DFT results

CuAuGa2 (space group No. 44); r2SCAN; wavelength of the dip in reflectivity 670 nm; reflectance at the local minimum of the reflection spectrum 65 %